Computed values

CaIrFeP2 (I-4m2) by DFT (PBEsol) => volume 15 Å³ per atom
Sr3Ga10GeO20 (C2/m) by r2SCAN meta-GGA => mean Bader basin volume (Sr) 18.2 Å³, mean Bader basin volume (Ga) 8.4 Å³, mean Bader basin volume (Ge) 6.1 Å³, mean Bader basin volume (O) 14.5 Å³
Nd3NiGaS7 (P6_3), at 600 K by r2SCAN meta-GGA => lattice thermal conductivity 0.94 W/(m K), isotopically pure lattice thermal conductivity 0.95 W/(m K), lattice thermal conductivity in 100 nm grains 0.81 W/(m K), lattice thermal diffusivity 0.51 mm²/s, isochoric heat capacity 1.85 MJ/(m³ K), heat capacity weighted anharmonic linewidth percent of frequency 4.9
HgScAu2Si2 (P-6m2), +3% biaxial strain in the (0001) plane by PET-OMAD-S (machine-learned potential) => lowest optical phonon at the zone centre (negative if imaginary) 57.59 cm⁻¹
CsO3I (R3m) by HSE06 hybrid DFT (remark: doubtful: two programs disagree under PBEsol) => mean distance to the nearest neighbour 2.084 Å, mean distance from the I site to its 3 nearest neighbours 1.795 Å
Y2RhAuC (P4/mmm) by r2SCAN meta-GGA => wavelength (dip in reflectance) 630 nm, reflectance (dip in reflectance) 45 %
Cs2Cu2HgCl6 (C2/m) by r2SCAN+rVV10 shifted to the HSE06 gap => calculated onset above band gap 0.21 eV, onset of direct absorption at 10 per μm 2.41 eV, direct absorption at 589 nm 8.6 per μm, efficiency of an ideal solar cell 0.5 μm thick by direct absorption 26.5 %
TiVN (P2_1/c) by SevenNet-l3i5 (machine-learned potential) (remark: without LO-TO splitting) => highest zone-center phonon frequency 578 cm⁻¹